Calculated properties

According to r2SCAN+U, Tl₂ZnCoF₆ (space group Fm-3m) has a Vzz(Co) of 8.84 ×10²¹ V/m², an asymmetry parameter of the electric field gradient at Co of 0.00, a size of the Co NMR quadrupolar coupling CQ of 89.8 MHz, a position of the highest-frequency peak in the cobalt NQR spectrum of 19.2 MHz, a Vzz(F) of 9.08 ×10²¹ V/m² and an asymmetry parameter of the electric field gradient at F of 0.08.
At the r2SCAN level, BeZnSn₂As₄ (space group I-4) (at 600 K) shows a κ_lat (a axis) of 8.6 W/(m·K), a lattice thermal conductivity κl in the b direction of 8.6 W/(m·K) and a κL along c of 7.4 W/(m·K).
At the HSE06 level, Sn3Te2I2 (space group C2/m) shows a calculated bandgap of 0.98 eV.
According to r2SCAN, BaCoPdSb2 (space group P4/nmm) has a Ba-5d N(EF) per eV per Ba atom of 0.32, a Co-3d N(EF) per eV per Co atom of 0.57, a Pd-4d N(EF) per eV per Pd atom of 0.26, a Sb-5s N(EF) per eV per Sb atom of 0.040 and a Sb-5p N(EF) per eV per Sb atom of 0.40.